Computed values

Task: estimate the GGA-PBEsol result for a neutral vacancy on the B sublattice (V_B) in Ag2SbBS4 (space group Pmn21) (32-atom cell, from the pure elements).
Answer: formation energy 2.6 eV

Q: What does r²SCAN give for a neutral vacancy on the S sublattice (V_S) in Cu4NiSi2S7 (space group P1) (site 1a at 0.8 0.14 0.21, S-rich)?
A: The formation energy is 2.6 eV.

Q: What does PET-OMat-S (machine-learned potential) give for a neutral Al vacancy in EuGa2Al2 (space group I4/mmm) (25-atom cell, from the pure elements)?
A: The formation energy is 0.7 eV.

Q: What does SevenNet-0 (machine-learned potential) give for a neutral vacancy on the In sublattice (V_In) (site 1 of 4) in In4Ga2P5As (space group Pm) (24-atom cell, from the pure elements)?
A: The formation energy is 2.3 eV.

Q: What does SevenNet-l3i5 (machine-learned potential) give for a neutral vacancy on the F sublattice (V_F) (site 5 of 5) in Pd2F5 (space group P-1) (28-atom cell, F-rich)?
A: The formation energy is 2.4 eV.

Q: What does r²SCAN give for a neutral vacancy on the Se sublattice (V_Se) in ordered Cd0.75Zn0.25Se (space group P-43m) (Se-rich)?
A: The formation energy is 2.8 eV.

Q: What does GGA-PBEsol give for a neutral vacancy on the Se sublattice (V_Se) (next to 2 Cu) in a sheet of Cu2Sb2Se5 (36-atom cell, from the pure elements)?
A: The formation energy is 0.7 eV.

Q: What does MS1 give for a neutral vacancy on the O sublattice (V_O) (site 2 of 3) in SrCaAl4O8 (space group Imm2) (42-atom cell, from the pure elements) (remark: doubtful: it includes the strain energy of another functional's geometry)?
A: The formation energy is 6.0 eV.